Computed values

DFT (r2SCAN) run on delafossite LaCuO₂ [R-3m] finished: average volume of lanthanum atoms by Bader partitioning = 19.6 Å^3, average volume of copper atoms by Bader partitioning = 22.4 Å^3, average volume of oxygen atoms by Bader partitioning = 15.2 Å^3
DFT (r2SCAN) run on C15b GdMgNi₄ finished: average volume of gadolinium atoms by Bader partitioning = 16.3 Å^3, average volume of magnesium atoms by Bader partitioning = 6.0 Å^3, average volume of nickel atoms by Bader partitioning = 15.5 Å^3
DFT (r2SCAN) run on RbKRuO₄ [P2₁/m] finished: average volume of rubidium atoms by Bader partitioning = 27.1 Å^3, average volume of potassium atoms by Bader partitioning = 20.0 Å^3, average volume of ruthenium atoms by Bader partitioning = 12.6 Å^3, average volume of oxygen atoms by Bader partitioning = 19.3 Å^3
DFT (r2SCAN) run on Rh₄BeSi₂ [P4/mmm] finished: average volume of rhodium atoms by Bader partitioning = 17.2 Å^3, average volume of beryllium atoms by Bader partitioning = 2.1 Å^3, average volume of silicon atoms by Bader partitioning = 9.2 Å^3